DFT results

MgNi2Al (P4/mmm) / mBEEF / near-Fermi-level density of states (DOS, window half-width ≈ 0.2 eV) 0.522 states/eV per atom / mean magnitude of the group velocity on the Fermi surface 4.978 10⁵ m/s
V3C2H (R-3m) / r²SCAN / electrical resistivity of a square nanowire 8 nm wide at 300 K (r2SCAN) 25.3 μΩ·cm
TaZr2CN2 (I4mm, No. 107) / PET-OMAD-S (machine-learned potential) / mean atomic volume 12 Å³ per atom
Ti3PtS4Se2Te2 (P1, No. 1) / PET-OMat-S+D3(BJ) (machine-learned potential) / lowest zone-center optical phonon frequency (negative if imaginary) 63.96 cm⁻¹
LiCaPbInSe4 (Imma, No. 74) / a learned potential, harmonic, on a structure that the potential relaxed and DFT didn't / lowest zone-center optical phonon frequency (MLIP, imaginary shown as negative) 25 cm⁻¹ / highest Γ-point phonon frequency without LO-TO splitting (machine-learning potential) 268 cm⁻¹ / lowest vibrational wavenumber among modes that double the unit cell (machine-learned force field, negative when imaginary) 28 cm⁻¹ / most negative phonon frequency (MLIP, 0 if no imaginary modes) 0 cm⁻¹ / highest phonon wavenumber calculated with a machine-learning force field 286 cm⁻¹ / mean phonon frequency ⟨ω⟩ (MLIP) 128 cm⁻¹
vanadium oxytrifluoride (VOF3) (P2_1/c, No. 14) / r²SCAN+rVV10 (remark: without LO-TO splitting) / ω_max(Γ) 989 cm⁻¹
PON9 (P2_1/c, No. 14) / r²SCAN+rVV10 / mean Bader atomic volume of phosphorus 3.5 Å^3 / mean Bader atomic volume of oxygen 18.5 Å^3 / mean Bader atomic volume of nitrogen 13.8 Å^3
Ti2AlN (P6_3/mmc, No. 194) / r²SCAN / K_0 168 GPa [experiment: bulk modulus = 169 GPa (MAX phase)]
Ba2InPuO6 (I4/m, No. 87) / r²SCAN+U / principal component of the electric field gradient at the barium site -5.67 ×10²¹ V/m² / EFG asymmetry parameter η at the Ba site 0.00 / Ba quadrupolar coupling magnitude 32.3 MHz / maximum barium nuclear quadrupole resonance (NQR) frequency 16.2 MHz / principal component of the electric field gradient at the indium site 0.56 ×10²¹ V/m² / EFG asymmetry parameter η at the In site 0.00
Sr2SnSbP (P21/m), electrons / r²SCAN+SOC (remark: The undoped crystal's own electrons and holes change the coefficient by 10 μV/K or more up to 10¹⁸ per cm³ at 900 K, and the second set's often at heavier doping and lower temperature too. Those values hang on the gap, and on giving electrons and holes the same relaxation time. r2SCAN usually makes a gap too narrow. HSE06 gives these bands a gap of 0.83 eV) / absolute Seebeck coefficient S(T = 900 K) at doping level N = 1e+18 cm⁻³ -343 μV K⁻¹ / absolute Seebeck coefficient S(T = 900 K) at doping level N = 1e+19 cm⁻³ -314 μV K⁻¹ / absolute Seebeck coefficient S(T = 900 K) at doping level N = 1e+20 cm⁻³ -169 μV K⁻¹ / absolute Seebeck coefficient S(T = 900 K) at doping level N = 1e+21 cm⁻³ -100 μV K⁻¹
SiO2(001) (I-42d)/ScAlN2(010) [wurtzite (10-10)] interface / r²SCAN+rVV10 / shortest interatomic distance across the interface 1.72 angstrom
MnTi(PO4)2 (R3) / r²SCAN+U / valence-band effective DOS at 300 K 1.8e+21 per cm³ / spacing between the uppermost valence band and the next one of like spin 0.00 eV / energy separation between the spin-up and spin-down valence-band maxima 1.27 eV